Q: What does r2SCAN+rVV10 give for the aluminum phosphide (111)A/uranium dinitride (111) interface, lattice match 2?
A: The interface separation energy is 2.18 J/m², the shortest film–substrate distance is 1.88 Å and the interface dipole is -0.389 eV.

Q: What does r2SCAN give for Y₂Zn₄Al₃ intermetallic (Cmce)?
A: The volume is 18.4 Å³/atom.

Q: What does r2SCAN give for SrDyF₅ (strontium dysprosium fluoride) (C2/c) (remark: 4f levels left out)?
A: The energy above the convex hull is 17 meV per atom and the theoretical density is 6.05 g cm⁻³.

Q: What does r2SCAN+rVV10 give for YScSe₃ (yttrium scandium selenide) (Cmcm)?
A: The net magnetization is 0.00 μB per atom.

Q: What does HSE06 give for Sb on Te's site in PbTeO3 (P41)?
A: The (3+/+) thermodynamic transition level above the valence band edge is 0.56 eV, the (3+/+) thermodynamic transition level below the conduction band edge is 3.26 eV, the (+/-) thermodynamic transition level above the valence band edge is 1.59 eV and the (+/-) thermodynamic transition level below the conduction band edge is 2.23 eV.

Q: What does r2SCAN+rVV10 shifted to the HSE06 gap give for LaInSn₂Br₈ (lanthanum indium tin bromide) (P2/m)?
A: The nb(589 nm) is 2.30, the refractive index n for 589 nm light polarised at 42° to the c axis is 2.31 and the index of refraction at 589 nm along a principal axis tilted 43° from a is 2.33.

Q: What does r2SCAN+rVV10 with HSE06 band edges give for the monoclinic gallium oxide (100)/strontium dialuminate (100) heterojunction?
A: The band offset VBM(Ga₂O₃) − VBM(SrAl₄O₇) is -0.89 eV and the band offset CBM(Ga₂O₃) − CBM(SrAl₄O₇) is -2.31 eV.

Task: estimate the PBEsol result for Sc₂YAl₃N₆ (scandium yttrium aluminum nitride) (P3m1).
Answer: lowest optical phonon frequency at Γ (imaginary shown as negative) 93.92 1/cm, κl,avg (300 K) 9.425 W m-1 K-1, κph(300 K) perpendicular to the c axis 10.04 W m-1 K-1 and Tr(κL)/3 at 300 K with zero isotopic mass variance 9.426 W m-1 K-1

Task: estimate the r2SCAN+rVV10 result for C₈H₄FN₃O₃ (P-1).
Answer: average net Bader charge per C atom 0.52 e, average net Bader charge per H atom 0.25 e, average net Bader charge per O atom -0.73 e, average net Bader charge per N atom -0.77 e and average net Bader charge per F atom -0.67 e

Q: What does r2SCAN give for Ca1 Cl3 H4 N1 (Pmc2₁)?
A: The C44 is 18.5 GPa, the C55 is 11.5 GPa and the C66 is 11.2 GPa.

Task: estimate the r2SCAN result for BaYMg₁₇ intermetallic (R3m).
Answer: average Bader volume of Ba 31.3 Å³, average Bader volume of Y 25.1 Å³ and average Bader volume of Mg 20.2 Å³

Q: What does HSE06 with spin–orbit coupling give for valence-band holes in Cu1 S2 Sc1 Se1 Sr1 (Cmcm)?
A: The absolute Seebeck coefficient S(T = 900 K) at doping level N = 1e+18 cm⁻³ is 670 μV K⁻¹, the absolute Seebeck coefficient S(T = 900 K) at doping level N = 1e+19 cm⁻³ is 472 μV K⁻¹, the absolute Seebeck coefficient S(T = 900 K) at doping level N = 1e+20 cm⁻³ is 282 μV K⁻¹ and the absolute Seebeck coefficient S(T = 900 K) at doping level N = 1e+21 cm⁻³ is 116 μV K⁻¹.

Task: estimate the r2SCAN result for Pd₅Cu₂Si (palladium copper silicide) (Pbam).
Answer: real part of the relative permittivity at 633 nm -7.6 and dielectric loss factor ε″ at 633 nm wavelength 18

Task: estimate the r2SCAN result for Bi2CdZrO6 (R3).
Answer: me* 0.87 m_0

Q: What does r2SCAN+rVV10 give for Gd2 I2 P1 (P-3m1)?
A: The shear modulus is 18 GPa and the Young's modulus is 44 GPa.

Q: What does HSE06 give for TaRh3Co3Al (Amm2) (+2.25% shear strain between [001] and [010])?
A: The theoretical band gap Eg is 0.00 eV.

Q: What does r2SCAN+rVV10 give for CaGa₂Se₄ (calcium gallium selenide) (I422)?
A: The effective mass of conduction electrons within the a–b plane is 0.36 m_0 and the electron effective mass along c is 0.29 m_0.

Task: estimate the HSE06 result for a Ga-on-Fe substitution in cubic BaFeO₃ (sublattice concentration 1/7) (remark: doubtful: it includes the strain energy of another functional's geometry).
Answer: ΔE_sub -0.33 eV

Task: estimate the r2SCAN result for FeCu₃ intermetallic (P4/mmm).
Answer: C11 291 GPa, C12 63.2 GPa, C13 132 GPa, C33 217 GPa, C44 95.4 GPa and C66 24.1 GPa

Task: estimate the r2SCAN result for a (221) slab of NbNi₄As₂ (niobium nickel arsenide) (P4₂/mnm) (non-spin-polarized).
Answer: specific surface energy 1.57 J/m²

Task: estimate the HSE06 result for K₂NiMnS₄ (potassium nickel manganese sulfide) (Fddd).
Answer: theoretical band gap Eg 0.00 eV

Q: What does r2SCAN give for CaPdZnSn₂ intermetallic (I-4m2)?
A: The theoretical band gap Eg is 0.00 eV.

Q: What does r2SCAN give for Cs3NpO4(OH)2·3H2O (C2/c)?
A: The VB1–VB2 splitting is 0.00 eV.

Task: estimate the r2SCAN result for Ca5Ag2 (C2/c).
Answer: DOS at the Fermi level 0.82 per eV per atom